DFT results

* Ruddlesden-Popper Sr2TiO4 in I4/mmm: an optimally tuned hybrid (PBE-based) tuned short-range exact-exchange admixture 23.2 %, spread Ω of the Wannier function used in the optimal tuning 1.35 Å²